With r2SCAN+rVV10, we obtain for ZrGeTe3Se (Cmc21) a formation enthalpy of -0.66 eV atom⁻¹.
With r2SCAN+rVV10, we obtain for PbGdAgSe3 (P21/m) a formation enthalpy of -1.12 eV atom⁻¹.
With rSCAN, we obtain for BaPbCu4O4 (I-4m2) (remark: doubtful: it includes the strain energy of another functional's geometry) a formation enthalpy of -1.13 eV atom⁻¹.
With DFT-r2SCAN, we obtain for Fe4Co3 (I4/mmm) a formation enthalpy of -0.20 eV atom⁻¹.
Calculations on Gd2Au2Sn (P4/mbm) with DFT-r2SCAN yield a formation enthalpy of -0.86 eV atom⁻¹.
Calculations on ZrNbW2N4 (P-6m2) with rMS-RPBEl (remark: doubtful: it includes the strain energy of another functional's geometry) yield a formation enthalpy of -0.49 eV atom⁻¹.
With DFT-r2SCAN, we obtain for K3Ag2F6 (I4/mmm) a formation enthalpy of -2.18 eV atom⁻¹.
With DFT-r2SCAN, we obtain for GdAu2 (I4/mmm) a formation enthalpy of -0.85 eV atom⁻¹.
With vdW-DF2, we obtain for Rh3P3I5Cl (P31m) a formation enthalpy of -0.50 eV atom⁻¹.
With DFT-r2SCAN, we obtain for KZrO3 (C2/m) a formation enthalpy of -2.73 eV atom⁻¹.
Calculations on Nd2MgSnO6 (P21/c) with DFT-r2SCAN yield a formation enthalpy of -3.04 eV atom⁻¹.
With rMS-RPBEl, we obtain for MgBiS2Br (C2/m) (remark: doubtful: it includes the strain energy of another functional's geometry) a formation enthalpy of -0.85 eV atom⁻¹.
With DFT-r2SCAN, we obtain for Ti2InC (P63/mmc) a formation enthalpy of -0.79 eV atom⁻¹.
With DFT-r2SCAN, we obtain for Ag5MgSbO6 (P-31c) a formation enthalpy of -1.03 eV atom⁻¹.
With r2SCAN+U, we obtain for Ra3Bi2FeO9 (P-3m1) a formation enthalpy of -2.06 eV atom⁻¹.
With SevenNet-0 (machine-learned potential), we obtain for ordered Mg0.25Zn0.75S (Amm2) a formation enthalpy of -0.95 eV atom⁻¹.